{"formula": "AlBP₂", "sg": "P-4m2", "case": "at 20 GPa", "xc": "DFT-PBEsol", "lattice constant a [Å]": 3.298, "lattice constant c [Å]": 5.059, "density [g/cm³]": 3.009, "mean distance to the nearest neighbour [Å]": 2.016, "shortest distance from B to its first shell of neighbours [Å]": 1.945, "longest distance from B to its first shell of neighbours [Å]": 1.945}
{"formula": "Fe₂MoHfSb₂", "sg": "R3m", "case": "+1% biaxial strain in the (0001) plane", "xc": "DFT-PBEsol", "lattice constant a [Å]": 4.229, "lattice constant c [Å]": 20.16, "density [g/cm³]": 10.05, "mean distance to the nearest neighbour [Å]": 2.473, "shortest distance from Hf to its first shell of neighbours [Å]": 2.606, "longest distance from Hf to its first shell of neighbours [Å]": 2.985}